Computed values

Calculations on hexagonal AuInS2 (#194) with r²SCAN yield a highest phonon frequency of 420 cm-1, a mean phonon frequency of 185 cm-1, a Debye temperature of the mean phonon frequency of 355 K, a widest phonon gap of 80 cm-1, a zero point energy of 34.4 meV/atom and an isochoric specific heat at 298 K of 0.243 J/(g K).
Calculations on cubic TiTc (#221) with r²SCAN yield a highest phonon frequency of 318 cm-1, a mean phonon frequency of 205 cm-1, a Debye temperature of the mean phonon frequency of 392 K, a widest phonon gap of 0 cm-1, a zero point energy of 38.0 meV/atom and an isochoric specific heat at 298 K of 0.314 J/(g K).
With r2SCAN+rVV10, we obtain for rock-salt CsCl (Fm-3m) a highest phonon frequency of 161 cm-1, a highest longitudinal phonon frequency at gamma of 161 cm-1, a mean phonon frequency of 82 cm-1, a Debye temperature of the mean phonon frequency of 158 K, a widest phonon gap of 30 cm-1 and a zero point energy of 15.3 meV/atom. In the lab, CsCl (CsCl type, Pm-3m) shows a zone-centre LO phonon of 165 cm⁻¹ (infrared reflectivity oscillator fit) and a Debye temperature of 161.3 K (286 K, from elastic constants, Hill average from single-crystal constants).
Calculations on CsFe2F6 (Pnma) with r2SCAN+U yield a highest phonon frequency of 579 cm-1, a highest longitudinal phonon frequency at gamma of 568 cm-1, a mean phonon frequency of 243 cm-1, a Debye temperature of the mean phonon frequency of 465 K, a widest phonon gap of 0 cm-1 and a zero point energy of 45.1 meV/atom.
Calculations on monoclinic Zr3Fe (#12) with r²SCAN yield a highest phonon frequency of 216 cm-1, a mean phonon frequency of 139 cm-1, a Debye temperature of the mean phonon frequency of 266 K, a widest phonon gap of 0 cm-1, a zero point energy of 25.8 meV/atom and an isochoric specific heat at 298 K of 0.291 J/(g K).
Calculations on Ba3AlHO4 (Pnma) with r²SCAN yield a highest phonon frequency of 840 cm-1, a mean phonon frequency of 325 cm-1, a Debye temperature of the mean phonon frequency of 623 K, a widest phonon gap of 136 cm-1, a zero point energy of 60.4 meV/atom and an isochoric specific heat at 298 K of 0.349 J/(g K).
With r²SCAN, we obtain for orthorhombic Gd3NbO7 (#62) a highest phonon frequency of 877 cm-1, a mean phonon frequency of 314 cm-1, a Debye temperature of the mean phonon frequency of 603 K, a widest phonon gap of 32 cm-1, a zero point energy of 58.4 meV/atom and an isochoric specific heat at 298 K of 0.326 J/(g K).
With r²SCAN, we obtain for HgCd5O6 (C2/m) (remark: may be too low, without LO-TO splitting) a highest phonon frequency of 461 cm-1.
Calculations on cubic europium stannate (Eu2Sn2O7) (#227) with r²SCAN yield a highest phonon frequency of 742 cm-1, a mean phonon frequency of 333 cm-1, a Debye temperature of the mean phonon frequency of 638 K, a widest phonon gap of 44 cm-1, a zero point energy of 61.9 meV/atom and an isochoric specific heat at 298 K of 0.331 J/(g K).
Calculations on orthorhombic Sr2GdO4 (#55) with r²SCAN (remark: may be too low, without LO-TO splitting) yield a highest phonon frequency of 490 cm-1.
With r²SCAN, we obtain for monoclinic La2ScVS6 (#14) (remark: may be too low, without LO-TO splitting) a highest phonon frequency of 371 cm-1.
With r²SCAN, we obtain for Cu3AsS4 (Pmn21) (remark: may be too low, without LO-TO splitting) a highest phonon frequency of 361 cm-1.
Calculations on rhombohedral GaAlP2 (#160) with r²SCAN yield a highest phonon frequency of 475 cm-1, a highest longitudinal phonon frequency at gamma of 475 cm-1, a mean phonon frequency of 280 cm-1, a Debye temperature of the mean phonon frequency of 537 K, a widest phonon gap of 0 cm-1 and a zero point energy of 52.0 meV/atom.
Calculations on Ba3PdAl10O20 (C2/m) with r²SCAN yield a highest phonon frequency of 989 cm-1, a highest longitudinal phonon frequency at gamma of 985 cm-1, a mean phonon frequency of 439 cm-1, a Debye temperature of the mean phonon frequency of 843 K, a widest phonon gap of 0 cm-1 and a zero point energy of 81.7 meV/atom.
With r²SCAN, we obtain for monoclinic Li3LaY2Se6 (#12) a highest phonon frequency of 310 cm-1, a highest longitudinal phonon frequency at gamma of 309 cm-1, a mean phonon frequency of 139 cm-1, a Debye temperature of the mean phonon frequency of 268 K, a widest phonon gap of 0 cm-1 and a zero point energy of 25.9 meV/atom.
Calculations on MgCdTe2 (Pmn21) with r2SCAN+rVV10 yield a highest phonon frequency of 275 cm-1, a highest longitudinal phonon frequency at gamma of 275 cm-1, a mean phonon frequency of 130 cm-1, a Debye temperature of the mean phonon frequency of 250 K, a widest phonon gap of 80 cm-1 and a zero point energy of 24.2 meV/atom.
With r²SCAN, we obtain for monoclinic Pr3AsS5Cl2 (#9) a highest phonon frequency of 371 cm-1, a highest longitudinal phonon frequency at gamma of 371 cm-1, a mean phonon frequency of 178 cm-1, a Debye temperature of the mean phonon frequency of 342 K, a widest phonon gap of 14 cm-1 and a zero point energy of 33.2 meV/atom.
With r²SCAN, we obtain for monoclinic Ca2AlGeP (#11) (remark: may be too low, without LO-TO splitting) a highest phonon frequency of 397 cm-1.
Calculations on tetragonal NiGe3P4 (#121) with r²SCAN (remark: may be too low, without LO-TO splitting) yield a highest phonon frequency of 421 cm-1.
Calculations on cubic La6Sb4O12Se3 (#227) with r²SCAN yield a highest phonon frequency of 654 cm-1, a mean phonon frequency of 255 cm-1, a Debye temperature of the mean phonon frequency of 489 K, a widest phonon gap of 38 cm-1, a zero point energy of 47.4 meV/atom and an isochoric specific heat at 298 K of 0.305 J/(g K).
With r²SCAN, we obtain for cubic Ba4AgSb3O12 (#229) a highest phonon frequency of 763 cm-1, a highest longitudinal phonon frequency at gamma of 750 cm-1, a mean phonon frequency of 276 cm-1, a Debye temperature of the mean phonon frequency of 529 K, a widest phonon gap of 39 cm-1 and a zero point energy of 51.2 meV/atom.
With r2SCAN+U, we obtain for trigonal Sr3Fe3NbSi2O14 (#150) a highest phonon frequency of 1017 cm-1, a highest longitudinal phonon frequency at gamma of 1007 cm-1, a mean phonon frequency of 384 cm-1, a Debye temperature of the mean phonon frequency of 737 K, a widest phonon gap of 82 cm-1 and a zero point energy of 71.4 meV/atom.
Calculations on monoclinic HoMoO4Cl (#12) with r²SCAN yield a highest phonon frequency of 1005 cm-1, a highest longitudinal phonon frequency at gamma of 1004 cm-1, a mean phonon frequency of 333 cm-1, a Debye temperature of the mean phonon frequency of 639 K, a widest phonon gap of 340 cm-1 and a zero point energy of 62.0 meV/atom.
Calculations on triclinic NaFe2(HPO4)(PO4) (#2) with r2SCAN+U yield a highest phonon frequency of 3045 cm-1, a highest longitudinal phonon frequency at gamma of 3045 cm-1, a mean phonon frequency of 531 cm-1, a Debye temperature of the mean phonon frequency of 1019 K, a widest phonon gap of 1589 cm-1 and a zero point energy of 98.8 meV/atom.